DFT results

HSE06+D3 run on AlSe (aluminum monoselenide) (R-3m) finished: theoretical VBM–CBM gap = 1.64 eV
r2SCAN run on Ir6FeMo (P4/mmm) finished: EFG V_zz (Fe) = 0.36 ×10²¹ V/m²
HSE06 with spin–orbit coupling run on MgCd4Te5 (R3m), electrons finished: thermopower S with 1e+18 carriers/cm³ at 900 K = -368 μV K⁻¹, thermopower S with 1e+19 carriers/cm³ at 900 K = -183 μV K⁻¹, thermopower S with 1e+20 carriers/cm³ at 900 K = -56 μV K⁻¹
r2SCAN run on BN (P63/mmc), Na migration by the interstitial mechanism, hexagonal, charge +1 finished: migration barrier within the (0 0 1) plane = 0.36 eV